a-SiO$_{2}$/a-HfO$_{2}$ heterostructure with a ternary oxide interlayer of 75 cation% Ho and 25 cation% Ga
functional: r²SCAN
remark: a learned potential made the glass
added thickness: 2.37 Å
formation energy per cation from the crystalline oxide: 0.041 eV